First-principles data

- KAl₃(SO₄)₂(OH)₆ (space group R3̄m, #166): DFT (r2SCAN) cv at 298 K 0.870 kJ/(kg K)